Computed values

hybrid DFT (HSE06) run on Pd₄Au₃Al (space group I4/mmm) finished: volume of the conventional unit cell (16 atoms) = 251.3 Å³
MACE-MPA-0 (machine-learned potential) run on Al4N3P (space group P3m1) finished: volume of the unit cell (8 atoms) = 102.5 Å³
r2SCAN+rVV10 run on CsTl₂NbO₄ (space group Pmn2₁) finished: volume of the unit cell (Z = 2) = 373.8 Å³
DFT-PBEsol run on Tl4Ga4S6TeSe (space group Cm) finished: volume of the conventional unit cell (32 atoms) = 751.4 Å³
DFT (r2SCAN) run on SrCoZnGa₂ (space group P4/mmm) finished: unit cell volume (5 atoms) = 98.50 Å³
PET-OMat-S (machine-learned potential) run on KS (space group Fm-3m) finished: volume of the conventional unit cell = 274.8 Å³, number of atoms in the cell = 8
DFT-PBEsol run on Na₃Ir₄Ge₄ (space group I-43m) finished: unit cell volume = 424.6 Å³, number of formula units Z = 2
r2SCAN+D3(BJ)-ATM+SOC run on BaSrAlGe (space group Amm2) finished: volume of the conventional unit cell (8 atoms) = 263.9 Å³, volume per atom = 32.99 Å³
DFT (r2SCAN) run on Tl₄SnSe₃S (space group P-1) finished: cell volume V (Z = 2) = 577.3 Å³
DFT (r2SCAN) run on CaHfPt₂As₂ (space group P6₃/mmc) finished: cell volume V (Z = 2) = 235.4 Å³
PET-OMat-S (machine-learned potential) run on Ir₂NiAg₂ (space group R-3m) finished: unit cell volume (hexagonal axes, Z = 3) = 224.5 Å³
DFT-PBE run on Ta₂O₅ (space group C2/m) finished: volume of the unit cell = 259.2 Å³, number of atoms in the cell = 14, volume per atom = 18.51 Å³
PET-OMat-S (machine-learned potential) run on In2AlGaN4 (space group Cm) finished: volume of the unit cell (16 atoms) = 215.7 Å³
r2SCAN+rVV10 run on TlTeBrF₆ (space group R3m) finished: conventional cell volume (hexagonal axes) = 508.4 Å³, number of formula units Z = 3, volume per atom = 18.83 Å³
DFT-PBE run on La2MnRhO6 (space group P21/c) finished: volume of the conventional unit cell = 249.0 Å³, number of atoms in the cell = 20
PET-OMat-S (machine-learned potential) run on Co₂AsO₆ (space group P-31m) finished: unit cell volume = 79.94 Å³, number of formula units Z = 1, volume per atom = 8.882 Å³
DFT (r2SCAN) run on PrRhGe₃ (space group I4mm) finished: unit-cell volume = 196.1 Å³, number of formula units Z = 2
DFT-PBEsol run on TiNbSi₂ (space group Fm-3m) finished: volume of the unit cell = 239.6 Å³, number of atoms in the cell = 16
WC run on LaFeC (space group P4/nmm) finished: unit cell volume = 100.3 Å³, number of formula units Z = 2, volume per atom = 16.72 Å³
r2SCAN+D3(BJ)-ATM run on AgIn₃As₂Se₂ (space group P-4m2) finished: cell volume V = 223.7 Å³, number of formula units Z = 1
DFT-PBEsol run on Mg₂CdZn₂Se₅ (space group Imm2) finished: unit-cell volume = 498.7 Å³, number of formula units Z = 2
DFT (r2SCAN) run on Mg3Sn3S2Se4 (space group P-3m1) finished: cell volume V = 275.1 Å³, number of atoms in the cell = 12, volume per atom = 22.93 Å³
MACE-MPA-0 (machine-learned potential) run on Ce₂CoRuSi₂ (space group P-4m2) finished: unit cell volume = 114.8 Å³, number of formula units Z = 1
EAM (force field) run on PtAg (space group P-6m2) finished: unit cell volume = 30.95 Å³, number of formula units Z = 1
r2SCAN+rVV10 run on CsTl3Mo2O8 (space group P-3m1) finished: volume of the unit cell (Z = 1) = 282.9 Å³
r2SCAN+rVV10 run on TaCO₄ (space group Cmmm) finished: cell volume (Z = 4) = 372.0 Å³
r2SCAN+rVV10 run on HgSnF₆ (space group R-3) finished: volume of the unit cell (hexagonal axes) = 348.2 Å³, number of atoms in the cell = 24
DFT-PBEsol run on Mg₂Pd₃As₂ (space group C2/m) finished: volume of the unit cell = 232.7 Å³, number of formula units Z = 2
DFT (r2SCAN) run on Mg₆GaSi₂ (space group P-3m1) finished: volume of the unit cell (Z = 1) = 193.3 Å³, volume per atom = 21.48 Å³
r2SCAN+rVV10 run on Cd4SeS3 (space group I-42m) finished: unit cell volume = 413.3 Å³, number of formula units Z = 2, volume per atom = 25.83 Å³
DFT (r2SCAN) run on Sr₃CaTe₄ (space group Cmmm) finished: cell volume = 582.3 Å³, number of formula units Z = 2, volume per atom = 36.39 Å³
DFT-PBEsol run on Ba₂AsI (space group R3m) finished: unit cell volume (hexagonal axes, Z = 3) = 482.3 Å³, volume per atom = 40.19 Å³